Within PBEsol, orthorhombic RhCoW2 (space group Pmm2, no. 25) (remark: without LO-TO splitting) is found to have a highest Γ-point phonon frequency of 239 cm⁻¹.